| Crystal | Space group | Functional | Result |
|---|---|---|---|
| NaClO4 | C2221, #20 | PBE | net moment 0.00 μB/formula unit |
| α-Fe2O3 | R-3c | TPSS | total magnetic moment 0.00 μB per formula unit |